DFT results

Compound & Symmetry & Method & Electron mean free path λ at 300 K (r2SCAN) [nm] \\
\hline
LiCa2Ga & Fm-3m, No. 225 & phonons alone in r²SCAN, at 300 K & 7.0 \\
MgAu3 & P63/mmc, No. 194 & phonons alone in r²SCAN, at 300 K & 16.2 \\
Nb2SnB & P63/mmc & phonons alone in r²SCAN, at 300 K & 7.3 \\
Li3Ir2 & R-3m, No. 166 & phonons alone in r²SCAN, at 300 K & 12.4 \\
Li2PdGe & F-43m, No. 216 & phonons alone in r²SCAN, at 300 K & 8.4 \\
Th4GeAs3 & Pm-3m, No. 221 & phonons alone in r²SCAN, at 300 K & 8.8 \\
Li2IrGa & F-43m, No. 216 & phonons alone in r²SCAN, at 300 K & 15.5 \\
YCd2In & P4/mmm, No. 123 & phonons alone in r²SCAN, at 300 K & 6.6 \\